r2SCAN run on tetragonal YPtAl5 in P4/mmm finished: reflectance dip wavelength = 420 nm, reflectivity at the dip wavelength = 48 %
r2SCAN run on tetragonal SrRhPdSi2 in I-4m2 finished: reflectance dip wavelength = 450 nm, reflectivity at the dip wavelength = 32 %
r2SCAN run on KRh2SbAs in I4mm finished: reflectance dip wavelength = 400 nm, reflectivity at the dip wavelength = 35 %
r2SCAN run on tetragonal Tm2Au2In in P4/mbm finished: reflectance dip wavelength = 460 nm, reflectivity at the dip wavelength = 45 %
r2SCAN run on orthorhombic ZrTi2Rh2In3 in Amm2 finished: reflectance dip wavelength = 400 nm, reflectivity at the dip wavelength = 48 %
r2SCAN+rVV10 run on Ba3N2 in P-3m1 finished: reflectance dip wavelength = 560 nm, reflectivity at the dip wavelength = 19 %
r2SCAN run on tetragonal ZrTi2Ni2 in P4/mbm finished: reflectance dip wavelength = 430 nm, reflectivity at the dip wavelength = 52 %
r2SCAN run on tetragonal Hf4MoGe3 in I4/mcm finished: reflectance dip wavelength = 510 nm, reflectivity at the dip wavelength = 42 %
r2SCAN run on Ba5Mg4Ga in P4/mmm finished: reflectance dip wavelength = 700 nm, reflectivity at the dip wavelength = 49 %
r2SCAN run on ScNiZn5 in P4/mmm finished: reflectance dip wavelength = 410 nm, reflectivity at the dip wavelength = 46 %
r2SCAN+rVV10 run on RhGeS3 in P21/m finished: reflectance dip wavelength = 520 nm, reflectivity at the dip wavelength = 39 %
r2SCAN run on orthorhombic Sr6In5Ga in Cmmm finished: reflectance dip wavelength = 550 nm, reflectivity at the dip wavelength = 51 %
r2SCAN run on hexagonal Hf6Sn2B in P-62m finished: reflectance dip wavelength = 420 nm, reflectivity at the dip wavelength = 37 %
r2SCAN run on orthorhombic Fe3Co in Cmme finished: reflectance dip wavelength = 390 nm, reflectivity at the dip wavelength = 49 %
r2SCAN run on hexagonal Ni2ZrGa in P63/mmc finished: reflectance dip wavelength = 630 nm, reflectivity at the dip wavelength = 40 %